First-principles data

When CH5ClNO3PZn in P2_1/c, monoclinic is calculated with r2SCAN+rVV10, the Cl root mean square displacement (1D RMSD) at 298 K is 0.152 Å.
When C22H10Br2F4 in P-1, triclinic is calculated with r2SCAN+rVV10, the distance to the convex hull is 241 meV per atom, the cohesive energy per atom is 5.42 eV atom⁻¹ and the crystallographic density D_x is 2.01 g/cm^3.
When CaN4WZn2 in Pmn2_1, orthorhombic is calculated with r2SCAN, the Ca root mean square displacement (1D RMSD) at 0 K is 0.050 Å, the Zn root mean square displacement (1D RMSD) at 0 K is 0.042 Å, the W root mean square displacement (1D RMSD) at 0 K is 0.027 Å and the N root mean square displacement (1D RMSD) at 0 K is 0.055 Å.
When a dilute Si solute in TiW3 in Fm-3m is calculated with r2SCAN (remark: it replaces W), the enthalpy of dissolution per solute atom at saturation is 1.38 eV and the volume change is -2.3 Å³ per solute atom.
We ran r2SCAN+rVV10 with HSE06 band edges on the Pd(111)–Ta2O5(111) interface and found that its electron injection barrier is 1.72 eV.
We ran r2SCAN on Ga7Zn3 in C2/m, monoclinic and found that its reflectivity at 450 nm is 87 %, its reflectivity at 550 nm is 85 %, its reflectivity at 633 nm is 86 % and its reflectivity at 650 nm is 86 %.
We ran r2SCAN+rVV10 on BaErAgSe3 in Cmcm and found that its hole effective mass along a is 0.35 m_e, its hole effective mass along the c axis is 0.92 m_e and its m*_h,b is 1.1 m_e.
When Ti5NbRh2 in I4/mmm is calculated with r2SCAN, the bulk resistivity times mean free path along the axis where the product is largest is 17.3 ×10⁻¹⁶ Ω m².
When Cs3I4Tl in R-3m, rhombohedral is calculated with r2SCAN, the shear modulus is 5 GPa and the elastic modulus (E) is 12 GPa.
When F4Ra in R-3m, rhombohedral is calculated with r2SCAN, the distance to the convex hull is 0.0 meV per atom, the cohesive energy per atom is 3.48 eV atom⁻¹, the crystallographic density D_x is 6.65 g/cm^3 and the formation energy per atom including spin-orbit coupling is -2.479 eV atom⁻¹.
We ran r2SCAN on RaEuSi4N7 in P63mc and found that its N 2p PDOS per atom integrated over occupied states is 4.5 and its occupied N 2p band center relative to the valence band maximum is -3.17 eV.
When Ca2Si in P63/mmc is calculated with r2SCAN, the absorption cross section per particle volume (C_abs/V) for a small sphere immersed in water, 400 to 700 nm is 14 μm²/μm³ and the absorption cross section per particle volume (C_abs/V) for a small sphere immersed in water, 700 to 1350 nm is 1.9 μm²/μm³.
We ran the RPA on parting layers (on PBEsol's orbitals, with r2SCAN+rVV10's spacing and relaxation) on LiPSn in R3m, rhombohedral and found that its RPA exfoliation energy is 48.3 meV/Å².
We ran r2SCAN+U on O12PuSb4 in Im-3, cubic and found that its calculated minimum vertical gap between the valence and conduction bands is 2.78 eV and its calculated band-gap energy (incl. SOC) is 2.47 eV.
When double perovskite Ca2CoO6Te (300 K) is calculated with r2SCAN+U, the 50% quantile of the κ_L-weighted phonon frequency distribution is 79 1/cm and the 90% quantile of the κ_L-weighted phonon frequency distribution is 193 1/cm.
We ran r2SCAN on Ca2NbNi3As4 in P-4m2 and found that its ε_1 at 633 nm is 4.0 and its Im(ε) at 633 nm is 15.